DFT results

1. zincblende MgS: Meep, on r²SCAN with the gap of HSE06 wire grid's extinction ratio at 365 nm 0.0 dB, wire grid's transmittance at 365 nm 96 %